DFT results

Crystal & Space group & Functional & Lowest direct exciton binding energy [eV] & Energy of the first bright exciton [eV] & n at 589 nm including e–h interaction & observed \\
\hline
pyrochlore Sc2Si2O7 & Fd-3m & HSE06+BSE & 0.793 & 5.048 & 2.070 & Sc2Si2O7 (C2/m): refractive index = 1.803 (at 589 nm, greatest principal value) \\